When Nb2Se3S (P3m1) is calculated with r²SCAN+rVV10, the μ_0M_s is 0.15 T and the degree of spin polarisation at the Fermi energy is -62 %.

We ran r²SCAN on Mn4InGeC2 (P-6m2) and found that its 4s-projected electron count per Ge site in the occupied bands is 1.5, its centroid of the occupied Ge 4s PDOS (EF = 0) is -9.08 eV, its 4p-projected electron count per Ge site in the occupied bands is 2.9, its centroid of the occupied Ge 4p PDOS (EF = 0) is -3.80 eV, its 2p-projected electron count per C site in the occupied bands is 3.5 and its centroid of the occupied C 2p PDOS (EF = 0) is -4.75 eV.

We ran r²SCAN on RbEuP4O12 (P21/c) and found that its ⟨q_Bader⟩(Rb) is 0.91 e, its ⟨q_Bader⟩(Eu) is 2.32 e, its ⟨q_Bader⟩(P) is 3.87 e and its ⟨q_Bader⟩(O) is -1.56 e.

When Ni3Cu (Pmm2) is calculated with PET-OMat-S (machine-learned potential), the heat of formation is 0.0 eV per atom.

We ran r²SCAN on ScAu2Sn intermetallic (Cmcm) and found that its absorptive part of the interband relative permittivity at 3 eV is 15 and its absorptive part of the interband relative permittivity at 5 eV is 6.0.

We ran r²SCAN on LaYSb2O8 (I-4) and found that its energy above hull (E_hull) is 69 meV per atom, its E_coh is 5.52 eV per atom, its density is 6.16 g/cm^3 and its ΔEf with SOC is -2.530 eV per atom.

We ran r²SCAN+rVV10 on C24H24B2O6 (P-1) and found that its effective electron mass along a direction 12° from [010] is 2.1 m_e and its electron effective mass m* along a direction tilted 12° from the reciprocal axis a* is 8.8 m_e.

When interstitial aluminum (Al(i)) in aluminum vanadium oxide (AlVO4) (C2/m) is calculated with r²SCAN with HSE06 band edges, the ZPL position for hole capture by a center of charge +2 is 2.16 eV, the Franck-Condon shift dFC for capture of a hole by a center of charge +2 is 0.71 eV, the ⟨ħω⟩ (h⁺ capture, initial q = +2) is 82 meV, the Huang–Rhys factor S (lower bound, hole capture, q = +2) is 8.6, the classical activation energy for non-radiative capture of a hole by the defect with charge +2 is 0.75 eV and the photoluminescence peak energy for radiative recombination of a valence-band hole with the defect in charge state +2 is 1.45 eV.

We ran r²SCAN on YZrGa (I4/mmm) and found that its CIELAB lightness L* is 74, its a* coordinate in CIELAB color space is 8, its b* value is 10 and its chroma (C*ab) is 12.

We ran r²SCAN on Mg5In intermetallic (Amm2) and found that its stiffness matrix element C11 is 68.5 GPa, its stiffness matrix element C12 is 28.6 GPa, its stiffness matrix element C13 is 26.7 GPa, its stiffness matrix element C22 is 72.1 GPa, its stiffness matrix element C23 is 29.9 GPa and its stiffness matrix element C33 is 69.4 GPa.

When TaNi4Pt intermetallic (F-43m) is calculated with r²SCAN, the σ_abs/V for a small spherical nanoparticle in water at λ = 400–700 nm is 11 μm²/μm³ and the σ_abs/V for a small spherical nanoparticle in water at λ = 700–1350 nm is 3.4 μm²/μm³.

We ran r²SCAN on YRh5Sn2 (Immm) and found that its total ms (with SOC) is 0.83 μB per formula unit.